Calculated properties

With PET-OMat-S (machine-learned potential), we obtain for HfTiO4 [I41md] a unit cell volume of 280.7 Å³ and a number of atoms in the cell of 24.